Compound	Symmetry	Method	Result
C$_{2}$SiW	Pmn2$_{1}$, orthorhombic	MACE-MPA-0 (machine-learned potential)	lowest optical-branch frequency at the BZ center (negative for an imaginary mode) 94.30 cm-1
tetragonal silver orthosilicate (101)/hexagonal SrCuAs(11-20) interface	-	r²SCAN+rVV10	work of separation per unit area 2.49 J/m^2; minimum interfacial distance 1.97 Å; potential step due to the interface dipole 0.99 eV